First-principles data

1. rhombohedral ScAg2Zn9 [R-3m, no. 166]: r2SCAN volume-normalized absorption cross section of a small nanosphere in water (400–700 nm) 9.5 μm²/μm³, volume-normalized absorption cross section of a small nanosphere in water (700–1350 nm) 4.1 μm²/μm³
2. tetragonal YMo2Al4 [I4/mmm, no. 139]: r2SCAN volume-normalized absorption cross section of a small nanosphere in water (400–700 nm) 15 μm²/μm³, volume-normalized absorption cross section of a small nanosphere in water (700–1350 nm) 5.7 μm²/μm³
3. monoclinic La8Ag2Al [C2/m, no. 12]: r2SCAN volume-normalized absorption cross section of a small nanosphere in water (400–700 nm) 18 μm²/μm³, volume-normalized absorption cross section of a small nanosphere in water (700–1350 nm) 4.0 μm²/μm³
4. rhombohedral Zr2BiP [R3m, no. 160]: r2SCAN volume-normalized absorption cross section of a small nanosphere in water (400–700 nm) 13 μm²/μm³, volume-normalized absorption cross section of a small nanosphere in water (700–1350 nm) 4.6 μm²/μm³